Computed values

Compound, Space group, Method, Result
Bi₂Sb₆Sn₃, R3m, SevenNet-l3i5 (machine-learned potential), "volume of the conventional unit cell (hexagonal axes, 33 atoms) 1054 Å³"
Ge₃LaPt, I4mm, GGA-PBE, unit cell volume 207.3 Å³; number of atoms in the cell 10; volume per atom 20.73 Å³
Bi₂Cd, P6/mmm, PET-OMAD-S (machine-learned potential), unit cell volume 86.35 Å³; number of formula units Z 1
HgPt₂Sc₂, P4mm, r²SCAN+rVV10, volume of the unit cell (Z = 4) 371.6 Å³
ZrIrGa2, Cmcm, GGA-PBEsol, cell volume 261.2 Å³; number of atoms in the cell 16
cubic cesium tin trichloride, Pm-3m, MS2, volume of the conventional unit cell (5 atoms) 175.8 Å³
AlGaNP, P3m1, PET-MAD-S 1.6 (machine-learned potential), volume of the unit cell 121.9 Å³; number of atoms in the cell 8
B2 iron rhodium, -, WC, conventional cell volume (2 atoms) 26.44 Å³